Q: What does r2SCAN meta-GGA give for N<sub>2</sub>H<sub>9</sub>InP<sub>2</sub>O<sub>8</sub> (space group Fdd2, orthorhombic)?
A: The distance to the next valence band is 0.00 eV.

Q: What does r2SCAN meta-GGA give for GaPb<sub>2</sub>CsF<sub>8</sub> (space group P-1, triclinic)?
A: The distance to the next valence band is 0.43 eV.

Task: estimate the r²SCAN+rVV10 result for C<sub>12</sub>H<sub>22</sub>Br<sub>2</sub>MgN<sub>10</sub>O<sub>6</sub> (space group P-1, triclinic).
Answer: distance to the next valence band 0.00 eV

Q: What does r²SCAN+rVV10 give for BaPbSn2Se4 (space group P2/m)?
A: The distance to the next valence band is 0.90 eV.